Computed values

Compound; Space group; Theory; Remark; Result
La-Au-Al-Ga compound LaAuAl3Ga3; P4mm; LAK; doubtful: it includes the strain energy of another functional's geometry; energy of formation -0.4 eV/atom
BaNi(CO3)2; R-3; r2SCAN+U; -; electron mass (in the ab plane) 3.6 m_e